DFT results

We ran r²SCAN+rVV10 on Li2HoYTe4 (space group No. 10) and found that its cell volume (Z = 2) is 451.5 Å³.
We ran r²SCAN on W2Rh (space group No. 227) and found that its cell volume is 387.5 Å³ and its number of formula units Z is 8.
When Ga3Al3As3Sb2P (space group No. 157) is calculated with WC, the cell volume is 291.3 Å³ and the number of formula units Z is 1.
We ran r²SCAN on Li8Au (space group No. 139) and found that its cell volume is 324.4 Å³ and its number of formula units Z is 2.
When Ga4CN2O (space group I-42m) is calculated with PET-OMAD-S (machine-learned potential), the cell volume is 187.9 Å³ and the number of atoms in the cell is 16.
We ran r²SCAN on LiInGa (space group No. 63) and found that its cell volume (12 atoms) is 230.8 Å³ and its volume per atom is 19.23 Å³.
When Ti3P2S3 (space group No. 189) is calculated with PET-MAD-S 1.6 (machine-learned potential), the cell volume (8 atoms) is 136.6 Å³.
When Ca2YS3 (space group No. 164) is calculated with HSE06, the cell volume (Z = 1) is 132.8 Å³.
We ran GGA-PBEsol on TaCoAg (space group No. 63) and found that its cell volume (Z = 4) is 179.0 Å³.
When CaCo3Ge2 (space group No. 191) is calculated with r²SCAN, the cell volume is 86.88 Å³ and the number of atoms in the cell is 6.
When rutile SnO2 (space group No. 136) is calculated with MS-PBEl, the cell volume is 74.26 Å³ and the number of atoms in the cell is 6.
When Sc3Al2InN6 (space group No. 12) is calculated with MACE-MPA-0 (machine-learned potential), the cell volume (24 atoms) is 257.6 Å³.